Calculated properties

Within HSE06+D3, W3SeS4Te [Cm] is found to have a ΔH_mix relative to W3S5Te (Cm) and W3Se5Te (Cm) of -3.983 meV per atom.